First-principles data

* tetragonal CeRuSiH (P4/nmm): DFT (r2SCAN) mean Bader effective charge Q_B of Ce 1.66 e, mean Bader effective charge Q_B of Ru -1.04 e, mean Bader effective charge Q_B of Si 0.07 e, mean Bader effective charge Q_B of H -0.69 e
* monoclinic Ca3Au3Ga8 (C2/m): DFT (r2SCAN) mean Bader effective charge Q_B of Ca 1.39 e, mean Bader effective charge Q_B of Au -1.23 e, mean Bader effective charge Q_B of Ga -0.06 e
* tetragonal SrMg2Sn (P4/nmm): DFT (r2SCAN) mean Bader effective charge Q_B of Sr 1.31 e, mean Bader effective charge Q_B of Mg 0.76 e, mean Bader effective charge Q_B of Sn -2.84 e
* tetragonal EuNi2Si2N (I4/mmm): DFT (r2SCAN) mean Bader effective charge Q_B of Eu 1.49 e, mean Bader effective charge Q_B of Ni -0.54 e, mean Bader effective charge Q_B of Si 0.95 e, mean Bader effective charge Q_B of N -2.31 e